First-principles data

crystal	symmetry	system	observed	theory	remark	result
YSc₂Te₄(001) slab	C2/m, #12	Sc-terminated, with Te beneath	-	r²SCAN+rVV10	-	work function 2.78 eV
ZnGeF₄	P-1, #2	-	-	r²SCAN+rVV10	-	elastic stiffness constant C44 25.9 GPa; elastic stiffness constant C55 18.8 GPa; elastic stiffness constant C66 30.3 GPa; elastic stiffness constant C14 0.8 GPa; elastic stiffness constant C15 -0.3 GPa; elastic stiffness constant C16 -11.5 GPa
Eu3Fe5O12	Ia-3d	-	saturation moment per atom 0.139 μB (garnet, 0 K)	r²SCAN+D4	-	net magnetization 0.65 μ_B/atom
NaCl-type strontium selenide	-	p-type transport	-	HSE06+SOC	-	thermoelectric power (TEP) at 600 K with doping of 1e+18 per cubic centimetre 590 μV K⁻¹; thermoelectric power (TEP) at 600 K with doping of 1e+19 per cubic centimetre 393 μV K⁻¹; thermoelectric power (TEP) at 600 K with doping of 1e+20 per cubic centimetre 205 μV K⁻¹; thermoelectric power (TEP) at 600 K with doping of 1e+21 per cubic centimetre 75 μV K⁻¹
Cu₂CdSiSe₂Te₂	C2, #5	-	-	HSE	-	calculated minimum direct band gap 1.371 eV
TaSe₂ (tantalum diselenide)	R-3m, #166	-	-	r²SCAN+rVV10	-	hyperbolic bandwidth 0.58 eV; average interband ε₂ between 800 and 2500 nm 13
Ho(OH)₂Cl	P2₁/m, #11	-	-	r²SCAN+rVV10	-	elastic stiffness constant C11 118 GPa; elastic stiffness constant C12 52.5 GPa; elastic stiffness constant C13 19.5 GPa; elastic stiffness constant C22 167 GPa; elastic stiffness constant C23 47.2 GPa; elastic stiffness constant C33 101 GPa
Ba₂CaZn₃Ge₄	P-4m2, #115	-	-	r²SCAN	-	spectral reflectance R(λ) at 450 nm 51 %; spectral reflectance R(λ) at 550 nm 45 %; spectral reflectance R(λ) at 633 nm 49 %; spectral reflectance R(λ) at 650 nm 49 %
Sr₆CaHf(BO₃)₆	R-3, #148	p-type transport	-	HSE06+SOC	The holes are so heavy that they may hop rather than move in bands, which the calculation assumes	thermoelectric power (TEP) at 600 K with doping of 1e+18 per cubic centimetre 811 μV K⁻¹; thermoelectric power (TEP) at 600 K with doping of 1e+19 per cubic centimetre 613 μV K⁻¹; thermoelectric power (TEP) at 600 K with doping of 1e+20 per cubic centimetre 414 μV K⁻¹; thermoelectric power (TEP) at 600 K with doping of 1e+21 per cubic centimetre 215 μV K⁻¹
K₂AgCl₂F₂	Cmce, #64	-	-	r²SCAN	-	θ_CW 76 K
ZrRuIrGa	F-43m	-	-	HSE	-	calculated bandgap 0.29 eV
CeO	Fm-3m	-	-	r²SCAN+U	-	L* 75; a* value 7; b* (CIELAB color) -6; metric chroma C*_ab 9
B2 TiOs(210) slab	-	-	-	r²SCAN	-	surface energy γ 3.46 J/m²
Gd2AuAl6Si4	R-3m	-	-	r²SCAN	-	worst-axis ρ_0λ 138 ×10⁻¹⁶ Ω m²; degree of spin polarization of the current 5 %
ThGeSe	I4/mmm, #139	-	-	r²SCAN	-	Re(ε) at 633 nm 8.5; absorptive part ε_2 of the complex permittivity for 633 nm light 7.0
CsAuF6	R-3m	-	-	GGA-PBEsol	-	calculated minimum direct band gap 2.403 eV
La₂MnGa₁₀	I4/mmm, #139	-	-	r²SCAN	-	worst-axis ρ_0λ 40.7 ×10⁻¹⁶ Ω m²; degree of spin polarization of the current 1 %
Cu₂AuZn₅	Fmmm, #69	-	-	r²SCAN	-	hyperbolic bandwidth 0.00 eV; average interband ε₂ between 800 and 2500 nm 23
HfNb₂Mo	Cmmm, #65	-	-	r²SCAN	-	volume per atom 18.3 Å³/atom
KCaZnBr₅	C2/c, #15	-	-	r²SCAN+rVV10	-	E_hull 26 meV per atom; E_coh 3.26 eV per atom; calculated density 3.45 g/cm^3
Hf₂ZrNiPd₃As₄	Pm, #6	-	-	r²SCAN	-	electric field gradient V_zz at Zr -1.90 ×10²¹ V/m²; zirconium electric field gradient (EFG) asymmetry parameter 0.40; size of the Zr NMR quadrupolar coupling C_Q 8.09 MHz; frequency of the uppermost Zr NQR line 2.36 MHz; electric field gradient V_zz at Ni 1.34 ×10²¹ V/m²; nickel electric field gradient (EFG) asymmetry parameter 0.12
SnTaO₃	C2, #5	p-type transport	-	HSE06+SOC	-	maximum PF/τ at 900 K with a Seebeck coefficient of at least 100 μV/K in magnitude 12 ×10¹⁰ W/(m K² s)
Ti₂Sb₂TeSe	Imm2, #44	-	-	r²SCAN	-	enthalpy of formation -0.65 eV per atom
CrVO4-type indium(III) phosphate	-	-	-	r²SCAN	-	enthalpy of formation -2.25 eV per atom
Sm₂ReC₂	Pnma, #62	-	-	r²SCAN	-	electronic DOS at the Fermi energy 0.37 per eV per atom
ZrAs (zirconium monoarsenide)	R3m, #160	-	-	r²SCAN	-	ħω_p 1.74 eV; root mean square (RMS) electron velocity on the Fermi surface 3.18 ×10⁵ m/s; product of resistivity and mean free path 53.6 ×10⁻¹⁶ Ω m²; smallest principal plasma frequency 1.39 eV; ω_p,max 1.89 eV; resistivity–mean free path product along the best axis 45.2 ×10⁻¹⁶ Ω m²
Sm2(CN2)NCl	Cmmm	-	-	r²SCAN	4f levels left out	E_hull 0.0 meV per atom; calculated density 5.58 g/cm^3
Bi₂SeS₂	Pnma, #62	-	-	HSE	-	calculated smallest direct gap 1.63 eV
SrCu₇Zn₅	Imm2, #44	-	-	r²SCAN	-	spectral reflectance R(λ) at 450 nm 61 %; spectral reflectance R(λ) at 550 nm 74 %; spectral reflectance R(λ) at 633 nm 79 %; spectral reflectance R(λ) at 650 nm 79 %
CeCo₁₂B₆	R-3m, #166	-	-	r²SCAN+SOC	-	Ce orbital moment for magnetization along the c axis -0.253 Bohr magnetons; Ce orbital magnetic moment (spin quantization axis along a) -0.279 Bohr magnetons
TlTeSe₂	P-1, #2	-	-	the RPA on a reaction (on r²SCAN's orbitals)	-	RPA energy of the decomposition reaction yielding solid selenium -0.42 eV per Se atom
Lu₃TaO₇	C222₁, #20	-	-	r²SCAN	-	Pugh's ratio B/G 1.76; longitudinal wave speed c_L 5.40 km/s; S-wave velocity V_S 3.07 km/s; Debye sound velocity v_D 3.41 km/s; Debye temperature 435 K; κ_min 1.2 W m-1 K-1